First-principles data

Compound; Space group; Method; Result
MgAg2SnTe4; I-42m; DFT-r2SCAN; conventional cell volume (16 atoms) 537.6 Å³
FeNi2Pt3; P2/m; DFT-PBEsol; unit cell volume (12 atoms) 156.4 Å³